Calculated properties

With DFT (PBEsol), we obtain for LuGaB₂O₆ in R3̄ a unit-cell volume (hexagonal axes) of 296.2 Å³, a number of atoms in the cell of 30 and a volume per atom of 9.874 Å³. With DFT (PBEsol), we obtain for TiO₂ (titanium dioxide) in P3₂21 a unit-cell volume (9 atoms) of 177.3 Å³. With r2SCAN+rVV10, we obtain for the cesium lithium gold sulfide CsLiAu₂S₂ in Cmme a unit-cell volume of 600.2 Å³ and a number of formula units Z of 4. Calculations on Co₁₀Ge₃O₁₆ in R3̄m with HSE06 hybrid DFT yield a unit-cell volume (hexagonal axes, Z = 3) of 887.4 Å³. Calculations on CrSn2F6 in P-1 with r2SCAN+U+rVV10 yield a unit-cell volume of 138.6 Å³ and a number of atoms in the cell of 9. With r2SCAN meta-GGA, we obtain for the yttrium magnesium carbide Y₉Mg₃C₂ in P3̄m1 a unit-cell volume of 376.6 Å³ and a number of atoms in the cell of 14. Calculations on the silver molybdenum bromide Ag₂MoBr₆ in P3̄1c with r2SCAN+rVV10 yield a unit-cell volume of 482.8 Å³ and a number of formula units Z of 2. With PET-MAD-S 1.6 (machine-learned potential), we obtain for Ge4S7Te in R3m a unit-cell volume (hexagonal axes) of 743.1 Å³, a number of atoms in the cell of 36 and a volume per atom of 20.64 Å³. With r2SCAN meta-GGA, we obtain for In₂Al₂N₃Sb in R3m a unit-cell volume (hexagonal axes) of 397.8 Å³, a number of formula units Z of 3 and a volume per atom of 16.57 Å³. With PET-OMat-S (machine-learned potential), we obtain for the copper arsenide Cu₂As in P4/nmm a unit-cell volume (6 atoms) of 85.90 Å³. Calculations on the titanium molybdenum carbide TiMoC in R3m with PET-OMat-S (machine-learned potential) yield a unit-cell volume (hexagonal axes, Z = 3) of 114.8 Å³ and a volume per atom of 12.75 Å³. Calculations on Ni₃Si (trinickel silicide) in Pm3̄m with r2SCAN meta-GGA yield a unit-cell volume of 41.58 Å³, a number of formula units Z of 1 and a volume per atom of 10.40 Å³. Calculations on the calcium molybdenum fluoride CaMoF₆ in P1̄ with r2SCAN+U yield a unit-cell volume (Z = 1) of 138.9 Å³. With PET-OMat-S (machine-learned potential), we obtain for Pt5PdCu4 in P4/mmm a unit-cell volume (Z = 1) of 141.3 Å³. With r2SCAN meta-GGA, we obtain for the zirconium cobalt silicide Zr₄Co₄Si₇ in I4/mmm a unit-cell volume of 836.4 Å³ and a number of atoms in the cell of 60. With SevenNet-0 (machine-learned potential), we obtain for Cd₇S₃Te₄ in R3m a unit-cell volume (hexagonal axes, 42 atoms) of 1336 Å³. With DFT (PBEsol), we obtain for AlB2-type CrB2 in P6/mmm a unit-cell volume (Z = 1) of 22.12 Å³. With r2SCAN+U, we obtain for RaNp(PO₄)₂ in C2/c a unit-cell volume (48 atoms) of 651.4 Å³. With MS2, we obtain for TiNbCGe in R3m a unit-cell volume (hexagonal axes) of 166.0 Å³ and a number of formula units Z of 3. Calculations on Fr2CuAgO4 in Amm2 with DFT (PBEsol) yield a unit-cell volume of 377.5 Å³ and a number of atoms in the cell of 16. With PET-OMat-S (machine-learned potential), we obtain for the Sr-Pd-Cd compound Sr₃Pd₂Cd₂ in Immm a unit-cell volume of 419.3 Å³, a number of atoms in the cell of 14 and a volume per atom of 29.95 Å³. Calculations on the molybdenum beryllium boride MoBe₃B₂ in P6/mmm with DFT (PBEsol) yield a unit-cell volume (Z = 1) of 47.94 Å³. With DFT (PBEsol), we obtain for Ti6AlSiC4 in P-6m2 a unit-cell volume of 144.9 Å³ and a number of formula units Z of 1. With DFT (PBEsol), we obtain for LiCuAlGaSe₄ in C2 a unit-cell volume of 353.8 Å³ and a number of formula units Z of 2. Calculations on Al4PAs2Sb in Pmm2 with PET-OMat-S (machine-learned potential) yield a unit-cell volume of 194.5 Å³, a number of atoms in the cell of 8 and a volume per atom of 24.31 Å³. Calculations on ordered VS₀.₅Se₁.₅ in Pmn2₁ with r2SCAN+rVV10 yield a unit-cell volume of 241.1 Å³ and a number of atoms in the cell of 12. With WC, we obtain for the magnesium copper tin sulfide MgCu₂SnS₄ in I4̄2m a unit-cell volume (16 atoms) of 330.7 Å³. With DFT (PBEsol), we obtain for the yttrium gold silver antimonide Y₂AuAgSb₄ in P4̄m2 a unit-cell volume (Z = 1) of 186.7 Å³ and a volume per atom of 23.34 Å³. Calculations on the Ag-Cu compound AgCu₅ in P4/mmm with optB88-vdW yield a unit-cell volume (Z = 1) of 77.70 Å³. Calculations on LiCrGe₂O₆ pyroxene with r2SCAN+D3 yield a unit-cell volume (Z = 4) of 427.6 Å³ and a volume per atom of 10.69 Å³. With PET-OMat-S (machine-learned potential), we obtain for the Zr-V compound Zr₈V in I4/mmm a unit-cell volume (Z = 2) of 395.5 Å³ and a volume per atom of 21.97 Å³. Calculations on the cadmium zinc sulfide CdZn₃S₄ in P4̄3m with rev-vdW-DF2 yield a unit-cell volume of 171.3 Å³ and a number of formula units Z of 1.